DFT results

Ni₂ZrIn intermetallic (No. 51) was studied in DFT-r2SCAN, where its formation energy equals -0.40 eV/atom.
Co₂Zn intermetallic (No. 12) was studied in DFT-r2SCAN, where its formation energy equals 0.04 eV/atom.